Compound	Space group	Functional	Remark	Result
orthorhombic HfNbV2C4	Cmmm, orthorhombic	PET-MAD-S 1.6 (machine-learned potential)	-	conventional cell volume (16 atoms) 168.7 Å³
cubic MoCo	Pm-3m, cubic	DFT (LDA)	not the ground state	conventional cell volume 25.15 Å³; number of formula units Z 1
rhombohedral ordered In0.6Al0.4N	R3m, rhombohedral	DFT-PBEsol	-	conventional cell volume (hexagonal axes) 402.9 Å³; number of atoms in the cell 30; volume per atom 13.43 Å³
monoclinic Na5PuS5	C2/m, monoclinic	DFT (r2SCAN)	-	conventional cell volume (22 atoms) 532.6 Å³
tetragonal Hf2CuSi2PSe	P4/nmm, tetragonal	r2SCAN+rVV10	-	conventional cell volume 227.2 Å³; number of atoms in the cell 14
monoclinic Rb3Ba2PaO6	C2/m, monoclinic	DFT (r2SCAN)	-	conventional cell volume 496.8 Å³; number of atoms in the cell 24
antimonselite (antimony(III) selenide)	-	OFR2	-	conventional cell volume (20 atoms) 546.0 Å³
rhombohedral silver bismuth disulfide	R-3m, rhombohedral	PBE+D3(BJ)	-	conventional cell volume (hexagonal axes) 261.6 Å³; number of atoms in the cell 12
orthorhombic perovskite barium titanium oxide	-	CHGNet 0.3.0 (machine-learned potential)	-	conventional cell volume 135.8 Å³; number of atoms in the cell 10
cubic NbIrNi4	F-43m, cubic	DFT (r2SCAN)	-	conventional cell volume 287.5 Å³; number of atoms in the cell 24; volume per atom 11.98 Å³
orthorhombic Ru2NiAl3	Cmmm, orthorhombic	PET-OMat-S (machine-learned potential)	-	conventional cell volume 156.8 Å³; number of atoms in the cell 12
trigonal yttrium orthoscandate	P3m1, trigonal	PBE+D3(BJ)	-	conventional cell volume (Z = 1) 61.47 Å³